Calculated properties

| crystal | symmetry | functional | upper-to-lower edge frequency ratio of the lowest phonon band gap (machine-learning potential, 1 if no gap) | vibrational zero-point energy calculated with a machine learning force field [meV atom⁻¹] | vibrational entropy at 298 K from a machine-learning potential [J/(mol K)] |
|---|---|---|---|---|---|
| triclinic ZnCr3Ge3Ta5N16 | P1 | a learned potential, harmonic, on a structure that the potential relaxed and DFT didn't | 1 | 77.1 | 476 |